Computed values

[r2SCAN+rVV10] LiTlCa2Cl6 (R3, #146): CBM effective mass = 1.10 mₑ
[r2SCAN+rVV10] Cs4BeH6 (Cm, #8): CBM effective mass = 1.40 mₑ
[r2SCAN+rVV10] KNa2AgBr4 (Cmcm, #63): CBM effective mass = 0.39 mₑ
[r2SCAN+rVV10] GeH3SBr3 (Pc): CBM effective mass = 0.28 mₑ
[r2SCAN+rVV10] Na2SrZrCl8 (P2/m): CBM effective mass = 6.20 mₑ
[DFT (r2SCAN)] ZnSbF7 (Imma, #74): CBM effective mass = 0.74 mₑ
[r2SCAN+rVV10] ThRhBi (F-43m): CBM effective mass = 0.28 mₑ
[r2SCAN+rVV10] Sr3Ge2As4 (P21/c, #14): CBM effective mass = 0.71 mₑ
[r2SCAN+rVV10] Nb3SeBr6Cl (P3m1, #156): CBM effective mass = 3.00 mₑ
[r2SCAN+rVV10] HgUCl4 (C2/c): CBM effective mass = 40.00 mₑ
[r2SCAN+U] Sr2ScMoO6 (P21/c, #14): CBM effective mass = 0.89 mₑ
[r2SCAN+rVV10] orthorhombic GeSe: CBM effective mass = 0.26 mₑ
[TASK] RbLiHgSe2 (I-4m2, #119): CBM effective mass = 0.26 mₑ
[DFT-PBEsol] Ag3AuS2 (R32, #155): CBM effective mass = 0.41 mₑ
[hybrid DFT (HSE06)] Cs2SrMgBi2 (P-4m2): CBM effective mass = 0.13 mₑ
[DFT-PBEsol] CdMg3S2Te2 (Pm, #6): CBM effective mass = 0.18 mₑ
[DFT (r2SCAN)] ordered Hf0.75Zr0.25O2 (I-42m, #121): CBM effective mass = 1.20 mₑ
[DFT-PBEsol] Cs4RhO4 (C2/m, #12) (remark: doubtful): CBM effective mass = 2.86 mₑ
[DFT-PBEsol] AgCd2GaSe4 (I-42m, #121): CBM effective mass = 0.04 mₑ
[r2SCAN+rVV10] Cs2KAuO2 (P42/mnm, #136): CBM effective mass = 0.61 mₑ
[DFT (r2SCAN)] La2ZnSnS5 (Cmc21, #36): CBM effective mass = 1.10 mₑ
[r2SCAN+rVV10] Ag2CdIBr3 (P1, #1): CBM effective mass = 0.28 mₑ
[DFT (LDA)] C2Cl2FNS (P212121, #19), under biaxial strain of +3.6% in the (001) plane, other dimensions fixed (remark: doubtful: the differences between the cells may be largely numerical noise or rounding): CBM effective mass = 3.30 mₑ
[vdW-DF3-opt2] CsRbLi2Hg2S4 (Cmm2, #35): CBM effective mass = 0.54 mₑ
[GLLB-SC] NaSrHgBi (F-43m, #216): CBM effective mass = 0.19 mₑ
[DFT (r2SCAN)] MgCdSnF6 (P312): CBM effective mass = 0.67 mₑ
[DFT (LDA)] C5H11NO2 (P21/c, #14), at 6 gigapascals (remark: doubtful): CBM effective mass = 3.46 mₑ
[hybrid DFT (HSE06)] Zn2LaBiO6 (R-3, #148), +5.4% [11-20]/[1-100] shear strain: CBM effective mass = 0.45 mₑ
[DFT (r2SCAN)] YTa3Se6 (P6322, #182): CBM effective mass = 0.70 mₑ
[r2SCAN+D3(BJ)-ATM] Rb2LiZrOF5 (I4mm) (remark: doubtful): CBM effective mass = 7.19 mₑ
[DFT (r2SCAN)] Pb3Bi2O8 (C2/m, #12): CBM effective mass = 0.67 mₑ
[DFT (r2SCAN)] LaAg2InF8 (P2/m, #10): CBM effective mass = 0.55 mₑ